formula	space group	case	functional	result
Ru7Ba2O18	P-1	S_i defect	r²SCAN	volume change on inserting one S atom 24.4 Å³; total magnetic moment of the cell with one extra S atom relative to the pristine cell 2.01 Bohr magnetons
Ga9Mn2Ba	P6/mmm	-	r²SCAN	magnetic moment 0.00 μB per atom
Ca2Tl2O5	Cmc21	-	r²SCAN	ΔHf -1.89 eV atom⁻¹
AlCo4CuSe8	F-43m	-	r²SCAN	bulk modulus K 98 GPa